First-principles data

Q: What does r²SCAN+rVV10 give for monoclinic Br$_2$Cu$_3$O$_6$Te$_2$ [C2/m]?
A: The in-plane electron mass is 1.3 m0, the electron effective mass for density of states calculations is 2.0 m0, the N$_C$ (300 K) is 7.3e+19 cm⁻³, the separation between the lowest conduction band and the next one of the same spin is 0.07 eV, the hole effective mass m$_h$* is 2.3 m0 and the effective mass of holes within the layers is 1.7 m0.

Task: estimate the DFT (r2SCAN) result for BaCa2MgZn4 [R-3m].
Answer: CIELAB lightness L* 85, a* value -2, CIELAB b* 8 and CIELAB chroma C* 8

Task: estimate the DFT (r2SCAN) result for tetragonal BaGe$_2$IrRu [I-4m2].
Answer: bare Drude plasma energy 3.50 eV, smallest principal Drude plasma energy ħω_p 2.96 eV, lowest bulk plasmon energy 12.53 eV, percentage of solar radiation absorbed by an opaque slab 54 %, visible light transmittance of a 10 nm film 32 % and bandwidth of hyperbolic dispersion 0.04 eV

Task: estimate the r²SCAN+U result for Na2V3O7 [P-3] (temperature: 300).
Answer: four-phonon scattering fraction for heat-carrying modes at 300 K from the Boltzmann transport equation with r2SCAN+U 11.9 % and Λ$_{50}$ (r2SCAN+U phonon BTE, 300 K) 11.1 nm

Q: What does hybrid DFT (HSE06) give for monoclinic CoGaNa$_2$O$_4$ [Pc]?
A: The maximum on-site magnetic moment is 2.93 Bohr magnetons, the μ_0M_s is 0.00 T and the magnetic energy difference ΔE = E$_{other}$ − E$_{FM}$ (lowest-energy other order) is -2 meV per magnetic atom.

Q: What does DFT-LDA give for rhombohedral BaSi$_6$Y$_2$ [R-3m]?
A: The mean atomic volume is 19.9 Å^3/atom.

Q: What does r²SCAN+rVV10 with HSE06 band edges give for AlSb(110) on RbErO$_2$(10-14) (remark: 4f levels left out)?
A: The VBO (film relative to the substrate) is 2.03 eV and the CBO (film relative to the substrate) is -1.51 eV.

Q: What does PBEsol+DMFT give for hexagonal CCr$_5$Ge$_3$ [P6$_3$/mcm] (uniaxial strain ε = -3.6% along [0001])?
A: The max. long-lived d moment (PM state) is 0.550 Bohr magnetons, the largest instantaneous d-shell moment m$_{inst}$ is 1.994 Bohr magnetons and the quasiparticle mass renormalisation is 1.504.

Q: What does DFT (r2SCAN) give for the (100) surface plane of trirutile-type magnesium bismuthate (3 O termination above Bi$_2$Mg)?
A: The mean in-plane tensile surface stress is 1.1 N/m.

Task: estimate the DFT (r2SCAN) result for orthorhombic NdNiSn [Pnma].
Answer: electronic DOS at the Fermi energy 0.78 per eV per atom

Task: estimate the DFT (r2SCAN) result for hexagonal Ge$_3$La$_2$Rh [P6/mmm].
Answer: interband ε$_2$ at 0.5 eV 39, interband ε$_2$ at 0.75 eV 27, interband ε$_2$ at 1 eV 17, interband ε$_2$ at 1.25 eV 15, interband ε$_2$ at 1.5 eV 22 and interband ε$_2$ at 2 eV 19

Q: What does r²SCAN+U give for Mn3SiS2F6 [C2]?
A: The elastic constant C$_{46}$ is 3.5 GPa.

Task: estimate the hybrid DFT (HSE06) result for triclinic C$_{20}$H$_{13}$ClS [P-1].
Answer: calculated direct gap E$_g$^dir 2.36 eV and calculated E$_g$ (with SOC) 2.34 eV

Q: What does r²SCAN+rVV10 give for triclinic C$_{16}$H$_{16}$N$_2$O$_2$S [P-1]?
A: The CBM effective mass is 7.10 m0.

Task: estimate the DD-RSH-CAM result for InBN2 [P-4m2] (-1.5% uniaxial strain along [001]).
Answer: calculated E$_g$ 2.13 eV

Q: What does PET-OMat-S (machine-learned potential) give for a neutral Pt-on-Ni antisite ($\mathrm{Pt_{Ni}}$) (next to 6 Ni and 6 Pt) in monoclinic NiPt [P2/m] (36-atom supercell, Ni-rich conditions)?
A: The formation enthalpy is 0.16 eV.

Task: estimate the DFT (r2SCAN) result for monoclinic AuI$_4$KO$_{12}$ [C2] (300 K).
Answer: phonon frequency below which 50% of the heat is carried 29 1/cm and phonon frequency below which 90% of the heat is carried 241 1/cm

Q: What does DFT (r2SCAN) give for cubic ordered Hf$_{0.75}$Ti$_{0.25}$N [Pm-3m]?
A: The 5d orbital population per Hf atom (occupied states) is 2.4, the DOS-weighted average of E − E$_F$ over occupied Hf 5d states is -4.90 eV, the 3d orbital population per Ti atom (occupied states) is 2.6, the DOS-weighted average of E − E$_F$ over occupied Ti 3d states is -3.24 eV, the 2p orbital population per N atom (occupied states) is 4.2 and the DOS-weighted average of E − E$_F$ over occupied N 2p states is -5.74 eV.

Q: What does DFT (r2SCAN) give for tetragonal Cs$_3$H$_8$Tc [I-42m]?
A: The K/μ is 2.46, the longitudinal sound velocity v$_L$ is 2.86 km/s, the S-wave velocity V$_S$ is 1.47 km/s, the average sound velocity is 1.64 km/s, the θ$_{Debye}$ is 190 K and the theoretical minimum κ$_L$ is 0.49 W/m-K.

Q: What does DFT (r2SCAN) give for 18H-silicon carbide?
A: The largest thickness-shear coupling k² is 0.0 %, the maximum effective transverse piezoelectric coefficient e$_{31}$,f is 0.04 C m⁻² and the maximum energy harvesting figure of merit is 0.01 GPa.

Task: estimate the r²SCAN+rVV10 result for orthorhombic CsGaTe$_3$Yb [Cmcm].
Answer: V$_{zz}$(Cs) 2.47 ×10²¹ V/m², η of the EFG at Cs 0.22, magnitude of e²qQ/h at the Cs site 0.204 MHz, highest-frequency Cs NQR line 0.044 MHz, V$_{zz}$(Ga) 4.79 ×10²¹ V/m² and η of the EFG at Ga 0.97

Task: estimate the DFT (r2SCAN) result for monoclinic Al$_3$Au$_4$Cu$_2$ [C2/c].
Answer: electronic DOS at the Fermi energy 0.27 per eV per atom

Task: estimate the hybrid DFT (HSE06) result for rhombohedral HfLi$_4$Pu$_3$S$_8$ [R-3m].
Answer: calculated E$_g$ 0.00 eV

Task: estimate the DFT (PBEsol) result for V9O17 [P-1].
Answer: average DOS within approximately ±0.4 eV of the Fermi level 0.543 states/eV per atom, spin polarization near E$_F$ 71.41 % and largest local spin magnetic moment μ$_{spin}$ 1.063 Bohr magnetons